[HSE06] tetragonal scheelite BVO, bismuth 4f7/2 core state: core-level binding energy referenced to the VBM = 155.57 eV
[r2SCAN] Mg2GeO4 (space group Pnma), Mg 2p core level, reference: magnesium, in space group 194: core-level binding energy referenced to the VBM = 47.78 eV, binding energy shift ΔEB = -1.72 eV, core-level shift excluding final-state screening = -4.19 eV, screening contribution to ΔEB = 2.47 eV
[r2SCAN] monoclinic barium orthotitanate (space group P2_1/c), oxygen 1s core state, reference: IrO2, in space group 136: core-level binding energy referenced to the VBM = 527.46 eV, binding energy shift ΔEB = -2.54 eV, core-level shift excluding final-state screening = -3.96 eV, screening contribution to ΔEB = 1.42 eV
[HSE06] gallium(III) arsenide, gallium 2p3/2 core state: core-level binding energy referenced to the VBM = 1113.72 eV